Simulation summary

DFT (r2SCAN) run on PbBeGeO4 in Cm finished: net moment per formula unit = 0.00 μB
DFT (r2SCAN) run on double perovskite Ba2CoWO6 finished: net moment per formula unit = 3.0 μB
DFT (r2SCAN) run on LaFeSiH in P4/nmm finished: net moment per formula unit = 0.00 μB
r2SCAN+U run on Sr7FeTa4V4O24 in P1 finished: net moment per formula unit = 0.00 μB